Computed values

triclinic Na32Mn7TiO32 [P1]
functional: r2SCAN+U
cell volume V: 961.9 Å³
number of atoms in the cell: 72

orthorhombic HfRhPdAg [Pmmm]
functional: r2SCAN meta-GGA
unit cell volume: 64.17 Å³
number of formula units Z: 1

tetragonal scheelite BiVO4 [I41/a]
functional: AM05+U
cell volume: 305.6 Å³
number of atoms in the cell: 24

triclinic Na4BeGaGe4O12(OH) [P1]
functional: r2SCAN meta-GGA
unit cell volume: 338.4 Å³
number of formula units Z: 1
volume per atom: 14.10 Å³

tetragonal Ba2Sr2MnFeWSbO12 [P4_2]
functional: r2SCAN meta-GGA
cell volume V: 534.0 Å³
number of formula units Z: 2

cubic Ti2CO [Fd-3m]
functional: r2SCAN meta-GGA
unit-cell volume (64 atoms): 639.4 Å³

orthorhombic BC2As [Pmm2]
functional: DFT-LDA
cell volume (Z = 1): 36.01 Å³
volume per atom: 9.002 Å³

triclinic La7Cu8RhO16 [P-1]
functional: r2SCANh
volume of the unit cell: 1095 Å³
number of atoms in the cell: 64
volume per atom: 17.11 Å³

trigonal ordered In0.5Ga0.5N [P3m1]
functional: MACE-MPA-0 (machine-learned potential)
cell volume V (4 atoms): 55.32 Å³

YLuSi2O7 [C2]
functional: PET-MAD-S 1.6 (machine-learned potential)
unit cell volume: 280.6 Å³
number of atoms in the cell: 22
volume per atom: 12.76 Å³

orthorhombic lutetium orthovanadate (LuVO4) [Cmcm]
functional: r2SCAN meta-GGA
unit-cell volume: 343.0 Å³
number of formula units Z: 4
volume per atom: 14.29 Å³

Cu3Au-type Pt3Pb
functional: PET-OMat-S (machine-learned potential)
unit-cell volume: 70.34 Å³
number of atoms in the cell: 4
volume per atom: 17.58 Å³

Sr2Ag3In [Cm]
functional: r2SCAN+D3(BJ)
unit-cell volume: 311.3 Å³
number of formula units Z: 2
volume per atom: 25.94 Å³

B3 zinc oxide
functional: DFT (PBEsol)
cell volume (Z = 4): 94.26 Å³
volume per atom: 11.78 Å³

cubic ScAuSi [F-43m]
functional: r2SCAN meta-GGA
volume of the conventional unit cell: 233.4 Å³
number of formula units Z: 4

trigonal In3GaN4 [P3m1]
functional: GFN1-xTB (tight binding)
unit cell volume: 129.1 Å³
number of formula units Z: 1
volume per atom: 16.14 Å³

triclinic CuHgZn2InS5 [P1]
functional: r2SCAN meta-GGA
unit cell volume (Z = 1): 213.4 Å³

KCuI2 [I-42d]
functional: HSE06 hybrid DFT
unit cell volume (16 atoms): 597.2 Å³

tetragonal SrPd2GaSi [P4/nmm]
functional: DFT (PBEsol)
unit cell volume (Z = 2): 187.1 Å³
volume per atom: 18.71 Å³

alpha-ThSi2-type lanthanum digermanide
functional: r2SCAN meta-GGA
unit cell volume: 289.6 Å³
number of atoms in the cell: 12
volume per atom: 24.13 Å³

monoclinic AlGa3N3As [Cm]
functional: HSE06 hybrid DFT
unit cell volume (16 atoms): 218.1 Å³

cubic magnesium silicide (Mg2Si) [Fm-3m]
functional: DFT-LDA
cell volume V (12 atoms): 244.8 Å³

C31H27NO [P1]
functional: rVV10
unit-cell volume: 1096 Å³
number of formula units Z: 2

triclinic Cu2TeI5Br [P1]
functional: r2SCAN+D3(BJ)
conventional cell volume: 307.3 Å³
number of atoms in the cell: 9

tetragonal SrCu2O2 [I4_1/amd]
functional: HSE06 hybrid DFT
cell volume V: 297.2 Å³
number of formula units Z: 4

trigonal Mg6Ir2Ag [P-3m1]
functional: DFT (PBEsol)
unit-cell volume: 151.6 Å³
number of formula units Z: 1
volume per atom: 16.85 Å³

tetragonal ordered Si0.5Ge0.5 [I-4m2]
functional: MACE-MPA-0 (machine-learned potential)
volume of the conventional unit cell: 69.02 Å³
number of atoms in the cell: 4

trigonal AlCo5Ni4 [P3m1]
functional: SevenNet-0 (machine-learned potential)
unit cell volume (Z = 1): 112.8 Å³

cubic ZrO2 [Fm-3m]
functional: HSE06 hybrid DFT
unit cell volume (Z = 4): 130.3 Å³
volume per atom: 10.86 Å³

V2Au3Zn [P4/mmm]
functional: r2SCAN meta-GGA
unit cell volume: 95.71 Å³
number of formula units Z: 1
volume per atom: 15.95 Å³

tetragonal YGa6 [P4/nbm]
functional: DFT (PBE)
unit cell volume (14 atoms): 272.9 Å³
volume per atom: 19.49 Å³

calcite-type scandium borate
functional: PET-OMat-S (machine-learned potential)
unit cell volume (hexagonal axes, 30 atoms): 308.3 Å³